Computed values

ZnBeSe2 [Pmn21] by DFT (r2SCAN) -> peak electromechanical coupling k² of the shear thickness mode 0.5 %, maximum e31,f 0.13 C/m2, maximum piezoelectric energy-harvesting figure of merit (FOM) 0.22 GPa
Rh2Sn3S3 [R-3] by DFT (r2SCAN) -> electron occupation of the 4d subshell per rhodium atom 8.3, mean energy of the filled rhodium 4d states measured from the valence band edge -2.89 eV, electron occupation of the 5s subshell per tin atom 1.5, mean energy of the filled tin 5s states measured from the valence band edge -7.44 eV, electron occupation of the 5p subshell per tin atom 2.1, electron occupation of the 3p subshell per sulfur atom 4.5
O₅SiSr₃ [P4/ncc, no. 130] by DFT (r2SCAN) -> Pugh's ratio B/G 1.24, vl 5.28 km s⁻¹, S-wave velocity VS 3.29 km s⁻¹, mean sound velocity vm 3.63 km s⁻¹, Debye temperature θD 443 K, κL,min 1.1 W/m-K
Ta₂Se₃ (101̄)/ferroelectric orthorhombic HfO₂ (100) stack, fit 2 by r²SCAN+rVV10 (remark: this method failed a lab check: work of separation) -> separation work 0.367 J m⁻²